VP (I4_1md) | r2SCAN | energy above hull (E_hull) 28 meV atom⁻¹ | cohesive energy per atom 4.92 eV/atom | total DOS at the Fermi energy 0.13 per eV per atom | unenhanced Sommerfeld coefficient γ 0.60 mJ/(mol K²) | crystal density 5.16 g/cm3; vs measured: VP (hexagonal, P63/mmc): density 4.7 g/cm³
La3Co7Pd2 (R-3m) | r2SCAN | energy above hull (E_hull) 196 meV atom⁻¹ | cohesive energy per atom 4.52 eV/atom | total DOS at the Fermi energy 0.32 per eV per atom | unenhanced Sommerfeld coefficient γ 8.9 mJ/(mol K²) | crystal density 8.66 g/cm3